Simulation summary

We ran r2SCAN+D4 on triclinic AlNbSe4Br4 (space group P-1, no. 2) and found that its unit-cell volume (Z = 2) is 588.2 Å³.
We ran GGA-PBEsol on monoclinic KLiNb2O6 (space group C2, no. 5) and found that its unit-cell volume is 275.3 Å³, its number of atoms in the cell is 20 and its volume per atom is 13.77 Å³.
When monoclinic Hf4Nb2C3S3 (space group C2/c, no. 15) is calculated with r²SCAN, the unit-cell volume (Z = 4) is 696.0 Å³.
When V2SF4 (space group P4/nmm) is calculated with r2SCAN+U, the unit-cell volume (Z = 2) is 212.1 Å³.
When TiCo (space group Pnma) is calculated with r²SCAN, the unit-cell volume is 103.9 Å³ and the number of formula units Z is 4.
When TaNbGe (space group Fmmm) is calculated with GGA-PBEsol, the unit-cell volume is 397.9 Å³ and the number of atoms in the cell is 24.
We ran GGA-PBE on Heusler ZrCu2Al and found that its unit-cell volume is 244.4 Å³ and its number of formula units Z is 4.
We ran GGA-PBEsol on orthorhombic Mn2Zn5Ga (space group Pbam, no. 55) and found that its unit-cell volume (16 atoms) is 210.3 Å³ and its volume per atom is 13.14 Å³.